First-principles data

r²SCAN run on Mg6MnPt5 in Immm, #71 finished: unit cell volume (Z = 2) = 379.0 Å³, volume per atom = 15.79 Å³
r²SCAN run on Mg2AgIn in P4/mmm finished: unit cell volume (4 atoms) = 81.32 Å³
r²SCAN run on Mg2Hg2SeTe3 in R3m finished: unit cell volume (hexagonal axes) = 791.2 Å³, number of formula units Z = 3
r²SCAN run on Hg4STe3 in R3m, #160 finished: unit cell volume (hexagonal axes) = 793.1 Å³, number of formula units Z = 3, volume per atom = 33.05 Å³
r²SCAN run on C15 Fe2Y finished: unit cell volume (Z = 8) = 398.9 Å³
r²SCAN run on LiS2Sm in R-3m, #166 finished: unit cell volume (hexagonal axes) = 257.6 Å³, number of formula units Z = 3
CAM-B3LYP run on Ba2UCdO6 in Fm-3m finished: unit cell volume = 650.1 Å³, number of formula units Z = 4
rev-vdW-DF2 run on As4MgSn2Zn in I-4, #82 finished: unit cell volume = 432.1 Å³, number of formula units Z = 2
r2SCAN+rVV10 run on V2MoS6 in P63/mmc finished: unit cell volume (18 atoms) = 318.2 Å³, volume per atom = 17.68 Å³
vdW-DF-cx run on Zr2Sn2PtS10 in P-3m1 finished: unit cell volume (Z = 1) = 321.7 Å³
GGA-PBEsol run on PaS in Fm-3m, #225 finished: unit cell volume = 161.4 Å³, number of formula units Z = 4
r2SCAN+rVV10 run on Ta2Ni3Se8 in Pbam finished: unit cell volume = 538.5 Å³, number of atoms in the cell = 26, volume per atom = 20.71 Å³
r²SCAN run on Li4N2O in Immm, #71 finished: unit cell volume = 253.4 Å³, number of atoms in the cell = 28
GGA-PBEsol run on Al5Cu in C2/m, #12 finished: unit cell volume (12 atoms) = 182.9 Å³, volume per atom = 15.24 Å³
EAM (force field) run on 4H-Au in P63/mmc finished: unit cell volume = 68.03 Å³, number of atoms in the cell = 4
GGA-PBEsol run on Ag2CdGeSe3Te in Cm, #8 finished: unit cell volume = 430.8 Å³, number of formula units Z = 2